## quartz (silicon dioxide) in P3₂21, No. 154, C_{Si}-Al_{Si} pair
DFT-HSE06 results
transition level above valence band (+1/0): 0.46 eV
transition level below conduction band (+1/0): 7.32 eV
transition level above valence band (0/-1): 2.03 eV
transition level below conduction band (0/-1): 5.75 eV

## Na2Ca3B5O8(SO4)2(OH)2Cl in C2/c, O vacancy, site 8f at 0.22 0.03 0.39
DD-RSH-CAM results
remark: further charges may be stable
transition level above valence band (+2/0): 4.58 eV
transition level below conduction band (+2/0): 5.47 eV

## rubidium zirconium phosphate (RbZr₂(PO₄)₃) in R3̄c, No. 167, Hᵢ center
r2SCAN with HSE06 band edges results
transition level above valence band (+1/-1): 4.30 eV
transition level below conduction band (+1/-1): 2.02 eV

## In3AsSe6 in P-1, Ge on As's site
DFT-HSE06 results
transition level above valence band (+1/-1): 0.77 eV
transition level below conduction band (+1/-1): 0.64 eV

## indium(III) phosphide (InP), Fe_{In} center
DD-RSH-CAM results
transition level above valence band (0/-1): 0.54 eV
transition level below conduction band (0/-1): 0.92 eV
expt.: InP (F-43m): defect level above the valence band = 0.73 eV (for Fe, acceptor), defect level below the conduction band = 0.58 eV (for Fe, acceptor, most probable value)

## InGaZnO4 in P2/m, vacancy of O next to a vacancy of O, an ordered alloy
PBE0 results
transition level above valence band (+2/0): 3.28 eV

## barium zinc fluoride (BaZnF₄) in Cmc2₁, No. 36, K_{Ba} center
DD-RSH-CAM results
remark: further charges may be stable
transition level above valence band (0/-1): 2.38 eV
transition level below conduction band (0/-1): 8.80 eV

## LiNbO3-type magnesium metatitanate, N_{O} center
r2SCAN with HSE06 band edges results
transition level above valence band (+3/+2): 1.52 eV
transition level below conduction band (+3/+2): 3.59 eV
transition level above valence band (0/-1): 2.19 eV
transition level below conduction band (0/-1): 2.93 eV